First-principles data

## Zr₃O (space group P6₃22)
r2SCAN results
total spin moment per formula unit: 0.00 μB

## Co₂Pd₂Cu₃ (space group Imm2)
r2SCAN results
remark: another spin order may be lower
magnetic moment: 4.44 μB/formula unit

## CoThCl₆ (space group P2/c)
r2SCAN+U+rVV10 results
remark: the magnetic order is undecided
magnetic moment: 0.00 μB/formula unit

## Au₂InTe₆ (space group P-31m)
r2SCAN results
total spin moment per formula unit: 0.00 μB

## MnAl (space group Pm-3m)
r2SCAN results
remark: another spin order may be lower
total spin moment: 3.17 μB/formula unit

## Na₂Ba₃HgPo₂Te₂ (space group R-3m)
r2SCAN+rVV10 results
magnetic moment: 0.00 μB per formula unit

## Mg2MnFe2O5 (space group P1)
PBE+U results
M_tot: 0.00 μB per formula unit

## NbMoS₄ (space group Pm)
rev-vdW-DF2 results
magnetic moment: 0.00 μB per formula unit

## BaSn₂Bi₂ (space group R-3m)
r2SCAN results
total spin moment: 0.00 μB per formula unit

## TaW₃B₄ (space group Cm)
r2SCAN results
magnetic moment: 0.00 μB per formula unit

## NaLi3MoO5 (space group Cc)
r2SCAN+rVV10 results
magnetic moment per formula unit: 0.00 μB

## LaGd3Mg2Ni3 (space group Amm2)
r2SCAN results
total magnetic moment: 7.45 μB/formula unit

## KBa₄BiP₂ (space group Cmcm)
r2SCAN+rVV10 results
net moment: 0.00 μB/formula unit

## Ra3CeInS6 (space group R-3c)
r2SCAN+rVV10 results
total magnetic moment per formula unit: 0.00 μB

## LaRh₂Al₃ (space group P6/mmm)
r2SCAN results
remark: the magnetic order is undecided
magnetic moment per formula unit: 0.52 μB

## RuCo3Cu4Au (space group Imm2)
HSE06 results
remark: another spin order may be lower
M_tot: 8.05 μB per formula unit